r2SCAN+rVV10 and r2SCAN run on YAuTe2 (No. 8) finished: 46 component of the elastic stiffness tensor in Voigt notation = 8.5 GPa
r2SCAN+U run on Ca2Cr2O7 (No. 2) finished: 24 component of the elastic stiffness tensor in Voigt notation = -1.1 GPa, 25 component of the elastic stiffness tensor in Voigt notation = -5.3 GPa, 26 component of the elastic stiffness tensor in Voigt notation = -19.6 GPa, 34 component of the elastic stiffness tensor in Voigt notation = -5.3 GPa, 35 component of the elastic stiffness tensor in Voigt notation = -2.6 GPa, 36 component of the elastic stiffness tensor in Voigt notation = -10.0 GPa
r2SCAN+rVV10 run on Ba3Zn2Bi4 (No. 12) finished: 11 component of the elastic stiffness tensor in Voigt notation = 56.5 GPa, 12 component of the elastic stiffness tensor in Voigt notation = 22.7 GPa, 13 component of the elastic stiffness tensor in Voigt notation = 14.2 GPa, 22 component of the elastic stiffness tensor in Voigt notation = 54.0 GPa, 23 component of the elastic stiffness tensor in Voigt notation = 31.7 GPa, 33 component of the elastic stiffness tensor in Voigt notation = 55.6 GPa
r2SCAN run on La3B2N5 (No. 14) finished: 11 component of the elastic stiffness tensor in Voigt notation = 260 GPa, 12 component of the elastic stiffness tensor in Voigt notation = 79.9 GPa, 13 component of the elastic stiffness tensor in Voigt notation = 82.8 GPa, 22 component of the elastic stiffness tensor in Voigt notation = 217 GPa, 23 component of the elastic stiffness tensor in Voigt notation = 77.4 GPa, 33 component of the elastic stiffness tensor in Voigt notation = 222 GPa
r2SCAN+U and HSE06 run on Zn2CoO4 (No. 91) finished: 11 component of the elastic stiffness tensor in Voigt notation = 298 GPa, 12 component of the elastic stiffness tensor in Voigt notation = 115 GPa, 13 component of the elastic stiffness tensor in Voigt notation = 152 GPa, 33 component of the elastic stiffness tensor in Voigt notation = 239 GPa, 44 component of the elastic stiffness tensor in Voigt notation = 83.7 GPa, 66 component of the elastic stiffness tensor in Voigt notation = 52.4 GPa
r2SCAN run on ZrPd2Pt8 (No. 12) finished: 44 component of the elastic stiffness tensor in Voigt notation = 105 GPa, 55 component of the elastic stiffness tensor in Voigt notation = 62.0 GPa, 66 component of the elastic stiffness tensor in Voigt notation = 96.7 GPa, 15 component of the elastic stiffness tensor in Voigt notation = -11.5 GPa, 25 component of the elastic stiffness tensor in Voigt notation = 1.6 GPa, 35 component of the elastic stiffness tensor in Voigt notation = 8.1 GPa
r2SCAN run on Li3B7O12 (No. 2) finished: 24 component of the elastic stiffness tensor in Voigt notation = -19.4 GPa, 25 component of the elastic stiffness tensor in Voigt notation = -5.5 GPa, 26 component of the elastic stiffness tensor in Voigt notation = -8.8 GPa, 34 component of the elastic stiffness tensor in Voigt notation = -9.0 GPa, 35 component of the elastic stiffness tensor in Voigt notation = 2.7 GPa, 36 component of the elastic stiffness tensor in Voigt notation = 5.5 GPa
r2SCAN+rVV10 run on AgC2N2H4S (P-1) finished: 45 component of the elastic stiffness tensor in Voigt notation = 2.8 GPa, 46 component of the elastic stiffness tensor in Voigt notation = 1.6 GPa, 56 component of the elastic stiffness tensor in Voigt notation = 2.9 GPa
r2SCAN run on Ba4Ti3O10 (No. 42) finished: 11 component of the elastic stiffness tensor in Voigt notation = 227 GPa, 12 component of the elastic stiffness tensor in Voigt notation = 80.7 GPa, 13 component of the elastic stiffness tensor in Voigt notation = 6.6 GPa, 22 component of the elastic stiffness tensor in Voigt notation = 221 GPa, 23 component of the elastic stiffness tensor in Voigt notation = 78.6 GPa, 33 component of the elastic stiffness tensor in Voigt notation = 191 GPa
r2SCAN run on Cd2Sb2O7 (Imma) finished: 44 component of the elastic stiffness tensor in Voigt notation = 91.0 GPa, 55 component of the elastic stiffness tensor in Voigt notation = 83.7 GPa, 66 component of the elastic stiffness tensor in Voigt notation = 90.0 GPa
r2SCAN+U run on Cs2U3TaO12 (No. 12) finished: 11 component of the elastic stiffness tensor in Voigt notation = 177 GPa, 12 component of the elastic stiffness tensor in Voigt notation = 50.9 GPa, 13 component of the elastic stiffness tensor in Voigt notation = 48.8 GPa, 22 component of the elastic stiffness tensor in Voigt notation = 149 GPa, 23 component of the elastic stiffness tensor in Voigt notation = 47.8 GPa, 33 component of the elastic stiffness tensor in Voigt notation = 140 GPa
r2SCAN run on TaNb14In (P4/mmm) finished: 11 component of the elastic stiffness tensor in Voigt notation = 247 GPa, 12 component of the elastic stiffness tensor in Voigt notation = 133 GPa, 13 component of the elastic stiffness tensor in Voigt notation = 132 GPa, 33 component of the elastic stiffness tensor in Voigt notation = 247 GPa, 44 component of the elastic stiffness tensor in Voigt notation = 28.5 GPa, 66 component of the elastic stiffness tensor in Voigt notation = 34.6 GPa
r2SCAN+rVV10 run on thallium cadmium chloride (No. 62) finished: 11 component of the elastic stiffness tensor in Voigt notation = 35.8 GPa, 12 component of the elastic stiffness tensor in Voigt notation = 24.0 GPa, 13 component of the elastic stiffness tensor in Voigt notation = 23.5 GPa, 22 component of the elastic stiffness tensor in Voigt notation = 50.4 GPa, 23 component of the elastic stiffness tensor in Voigt notation = 22.5 GPa, 33 component of the elastic stiffness tensor in Voigt notation = 44.9 GPa
r2SCAN+U run on Ni2Mn3V(PO4)6 (No. 1) finished: 11 component of the elastic stiffness tensor in Voigt notation = 234 GPa, 12 component of the elastic stiffness tensor in Voigt notation = 106 GPa, 13 component of the elastic stiffness tensor in Voigt notation = 107 GPa, 22 component of the elastic stiffness tensor in Voigt notation = 216 GPa, 23 component of the elastic stiffness tensor in Voigt notation = 107 GPa, 33 component of the elastic stiffness tensor in Voigt notation = 233 GPa
r2SCAN run on MgPdAu4 (C2/m) finished: 46 component of the elastic stiffness tensor in Voigt notation = -12.7 GPa
r2SCAN run on RhSF (No. 14) finished: 46 component of the elastic stiffness tensor in Voigt notation = -9.4 GPa
r2SCAN run on Y2Sc3Ni2 (C2/m) finished: 44 component of the elastic stiffness tensor in Voigt notation = 27.0 GPa, 55 component of the elastic stiffness tensor in Voigt notation = 23.6 GPa, 66 component of the elastic stiffness tensor in Voigt notation = 29.7 GPa, 15 component of the elastic stiffness tensor in Voigt notation = -1.3 GPa, 25 component of the elastic stiffness tensor in Voigt notation = 2.4 GPa, 35 component of the elastic stiffness tensor in Voigt notation = -7.3 GPa
r2SCAN+U and HSE06 run on YBi2NiO6 (No. 146) finished: 11 component of the elastic stiffness tensor in Voigt notation = 195 GPa, 12 component of the elastic stiffness tensor in Voigt notation = 130 GPa, 13 component of the elastic stiffness tensor in Voigt notation = 86.9 GPa, 33 component of the elastic stiffness tensor in Voigt notation = 140 GPa, 44 component of the elastic stiffness tensor in Voigt notation = 49.8 GPa, 14 component of the elastic stiffness tensor in Voigt notation = -3.5 GPa
r2SCAN+rVV10 run on KInP (No. 12) finished: 11 component of the elastic stiffness tensor in Voigt notation = 78.7 GPa, 12 component of the elastic stiffness tensor in Voigt notation = 12.6 GPa, 13 component of the elastic stiffness tensor in Voigt notation = 20.1 GPa, 22 component of the elastic stiffness tensor in Voigt notation = 66.2 GPa, 23 component of the elastic stiffness tensor in Voigt notation = 18.9 GPa, 33 component of the elastic stiffness tensor in Voigt notation = 48.2 GPa
r2SCAN run on Nd6Pd13Zn4 (No. 229) finished: 11 component of the elastic stiffness tensor in Voigt notation = 157 GPa, 12 component of the elastic stiffness tensor in Voigt notation = 91.8 GPa, 44 component of the elastic stiffness tensor in Voigt notation = 53.8 GPa
r2SCAN run on Mg2Ag3Zn4 (No. 12) finished: 46 component of the elastic stiffness tensor in Voigt notation = 1.3 GPa
r2SCAN+U run on Co(SO4)F (No. 2) finished: 44 component of the elastic stiffness tensor in Voigt notation = 40.3 GPa, 55 component of the elastic stiffness tensor in Voigt notation = 29.9 GPa, 66 component of the elastic stiffness tensor in Voigt notation = 19.9 GPa, 14 component of the elastic stiffness tensor in Voigt notation = 2.6 GPa, 15 component of the elastic stiffness tensor in Voigt notation = -14.0 GPa, 16 component of the elastic stiffness tensor in Voigt notation = 2.2 GPa
r2SCAN run on CaYCuSi3 (No. 69) finished: 11 component of the elastic stiffness tensor in Voigt notation = 219 GPa, 12 component of the elastic stiffness tensor in Voigt notation = 34.1 GPa, 13 component of the elastic stiffness tensor in Voigt notation = 61.5 GPa, 22 component of the elastic stiffness tensor in Voigt notation = 132 GPa, 23 component of the elastic stiffness tensor in Voigt notation = 34.1 GPa, 33 component of the elastic stiffness tensor in Voigt notation = 224 GPa
r2SCAN run on Y3Cu4Si4 (No. 71) finished: 11 component of the elastic stiffness tensor in Voigt notation = 224 GPa, 12 component of the elastic stiffness tensor in Voigt notation = 73.3 GPa, 13 component of the elastic stiffness tensor in Voigt notation = 55.2 GPa, 22 component of the elastic stiffness tensor in Voigt notation = 207 GPa, 23 component of the elastic stiffness tensor in Voigt notation = 51.6 GPa, 33 component of the elastic stiffness tensor in Voigt notation = 233 GPa
r2SCAN run on MgPt9Sn2 (No. 123) finished: 11 component of the elastic stiffness tensor in Voigt notation = 303 GPa, 12 component of the elastic stiffness tensor in Voigt notation = 174 GPa, 13 component of the elastic stiffness tensor in Voigt notation = 176 GPa, 33 component of the elastic stiffness tensor in Voigt notation = 298 GPa, 44 component of the elastic stiffness tensor in Voigt notation = 83.3 GPa, 66 component of the elastic stiffness tensor in Voigt notation = 89.3 GPa
r2SCAN run on Sc5RuRh4 (No. 123) finished: 11 component of the elastic stiffness tensor in Voigt notation = 264 GPa, 12 component of the elastic stiffness tensor in Voigt notation = 96.5 GPa, 13 component of the elastic stiffness tensor in Voigt notation = 93.4 GPa, 33 component of the elastic stiffness tensor in Voigt notation = 266 GPa, 44 component of the elastic stiffness tensor in Voigt notation = 57.2 GPa, 66 component of the elastic stiffness tensor in Voigt notation = 56.6 GPa
r2SCAN run on VMn2Al3 (P4mm) finished: 11 component of the elastic stiffness tensor in Voigt notation = 135 GPa, 12 component of the elastic stiffness tensor in Voigt notation = 77.3 GPa, 13 component of the elastic stiffness tensor in Voigt notation = 65.6 GPa, 33 component of the elastic stiffness tensor in Voigt notation = 182 GPa, 44 component of the elastic stiffness tensor in Voigt notation = 112 GPa, 66 component of the elastic stiffness tensor in Voigt notation = 95.9 GPa
r2SCAN+rVV10 run on YInS3 (No. 11) finished: 46 component of the elastic stiffness tensor in Voigt notation = 7.7 GPa
r2SCAN run on Sc2RhGeSi (C2/m) finished: 11 component of the elastic stiffness tensor in Voigt notation = 221 GPa, 12 component of the elastic stiffness tensor in Voigt notation = 88.3 GPa, 13 component of the elastic stiffness tensor in Voigt notation = 62.7 GPa, 22 component of the elastic stiffness tensor in Voigt notation = 215 GPa, 23 component of the elastic stiffness tensor in Voigt notation = 81.7 GPa, 33 component of the elastic stiffness tensor in Voigt notation = 222 GPa
r2SCAN run on Ca9Fe2N8 (No. 12) finished: 11 component of the elastic stiffness tensor in Voigt notation = 68.7 GPa, 12 component of the elastic stiffness tensor in Voigt notation = 46.6 GPa, 13 component of the elastic stiffness tensor in Voigt notation = 34.5 GPa, 22 component of the elastic stiffness tensor in Voigt notation = 172 GPa, 23 component of the elastic stiffness tensor in Voigt notation = 47.5 GPa, 33 component of the elastic stiffness tensor in Voigt notation = 84.2 GPa
r2SCAN+rVV10 run on C6H18FeHgN4Sb2Se5 (P-1) finished: 24 component of the elastic stiffness tensor in Voigt notation = -2.9 GPa, 25 component of the elastic stiffness tensor in Voigt notation = -1.2 GPa, 26 component of the elastic stiffness tensor in Voigt notation = -4.7 GPa, 34 component of the elastic stiffness tensor in Voigt notation = 1.5 GPa, 35 component of the elastic stiffness tensor in Voigt notation = 1.6 GPa, 36 component of the elastic stiffness tensor in Voigt notation = 2.9 GPa
r2SCAN run on Ca3LaSn2 (Pmc21) finished: 44 component of the elastic stiffness tensor in Voigt notation = 16.3 GPa, 55 component of the elastic stiffness tensor in Voigt notation = 35.1 GPa, 66 component of the elastic stiffness tensor in Voigt notation = 23.5 GPa